When tetragonal Ru2NbGe (space group I4/mmm) is calculated with r2SCAN-L, the unit cell volume is 119.0 Å³, the number of atoms in the cell is 8 and the volume per atom is 14.87 Å³.
We ran PBE+U on Ag3VO3 (space group I-43m) and found that its unit cell volume is 1180 Å³ and its number of formula units Z is 8.
We ran AM05 on Ti2PdIn (space group P4/mmm) and found that its unit cell volume (Z = 1) is 66.57 Å³ and its volume per atom is 16.64 Å³.
When tetragonal Ga2At3 (space group I41/amd) is calculated with HSE06 hybrid DFT, the unit cell volume (20 atoms) is 753.8 Å³.
We ran DFT (PBEsol) on InGaAl2Sb2As2 (space group Cm) and found that its unit cell volume is 431.2 Å³, its number of formula units Z is 2 and its volume per atom is 26.95 Å³.
We ran r2SCAN meta-GGA on cubic LiCa2Tl (space group Fm-3m) and found that its unit cell volume (16 atoms) is 454.6 Å³.
When Y2F3Cl3 (space group P-6m2) is calculated with PET-MAD-S 1.6 (machine-learned potential), the unit cell volume is 136.0 Å³, the number of formula units Z is 1 and the volume per atom is 17.00 Å³.
When beta-tantalum oxynitride is calculated with r2SCAN+D4, the unit cell volume is 127.3 Å³ and the number of formula units Z is 4.
We ran DFT-LDA on orthorhombic Cs4Li2PBi (space group Amm2) and found that its unit cell volume (16 atoms) is 581.4 Å³.
When tetragonal Ag2WS4 (silver tungsten sulfide) (space group P-42c) is calculated with r2SCAN meta-GGA, the unit cell volume (14 atoms) is 407.0 Å³ and the volume per atom is 29.07 Å³.
When rhombohedral La4Pb3 (space group R-3) is calculated with PET-MAD-S 1.6 (machine-learned potential), the unit cell volume (hexagonal axes, Z = 6) is 1435 Å³.
We ran DFT (PBE) on monoclinic Mg3Hg3SeS5 (space group Cm) and found that its unit cell volume is 613.4 Å³ and its number of formula units Z is 2.